MS-B86bl gives MnCo3Pt2Ni2 (space group #115) (remark: doubtful: it includes the strain energy of another functional's geometry) a ΔHf of -0.19 eV atom⁻¹.
GGA-PBEsol gives Al3AsSb2 (space group #25) a compression modulus of 59 GPa.
r²SCAN gives diamond-cubic Ge (space group Fd-3m) a computed band gap of 0.37 eV.
SCAN predicts that HfGeN2O (space group #107) (lattice parameters set to HfZrN2O values) has a computed band gap of 0.00 eV.
r²SCAN+rVV10 with HSE06 band edges predicts that a PtSTe/PtTeSe van der Waals heterostructure (remark: this method failed a lab check: barrier for holes) has a valence band discontinuity ΔEv (positive if higher in PtTeSe) of -0.429 eV.
HSE gives RaPoI (space group #71) a computed band gap of 0.95 eV.
r²SCAN gives Sc2GaSb (space group Cmcm) a N(EF) with SOC of 0.39 per eV per atom.
r²SCAN predicts that AgIn2PSe2 (space group I-4m2) (+1% biaxial strain in the (001) plane, other dimensions held) has a softest optical mode frequency at q = 0 (negative if unstable) of 32.19 cm⁻¹.
r²SCAN gives FeRhIrAl (space group F-43m) a density of electronic states at εF of 0.53 per eV per atom.
r²SCAN gives Nb5Mo4Co (space group #123) a Nb 4d orbital occupancy per atom of 4.2, a niobium 4d band centre (filled states only, Fermi level at zero) of -2.21 eV, a Mo 4d orbital occupancy per atom of 5.3, a molybdenum 4d band centre (filled states only, Fermi level at zero) of -2.06 eV, a Co 3d orbital occupancy per atom of 7.7 and a cobalt 3d band centre (filled states only, Fermi level at zero) of -2.58 eV.
r²SCAN with spin–orbit coupling predicts that holes in BaLaGaO4 (space group #19) has a Seebeck coefficient S at T = 300 K and doping concentration 1e+18 cm⁻³ of 670 uV/K, a Seebeck coefficient S at T = 300 K and doping concentration 1e+19 cm⁻³ of 472 uV/K, a Seebeck coefficient S at T = 300 K and doping concentration 1e+20 cm⁻³ of 284 uV/K and a Seebeck coefficient S at T = 300 K and doping concentration 1e+21 cm⁻³ of 130 uV/K.
GGA-PBEsol gives Ba2TiMnSe6 (space group #164) (remark: not the ground state) an a of 6.909 Å, a lattice parameter c of 5.844 Å, a theoretical density of 5.851 g/cc, a mean nearest-neighbor separation of 2.655 Å and a shortest interatomic distance d_min of 2.455 Å.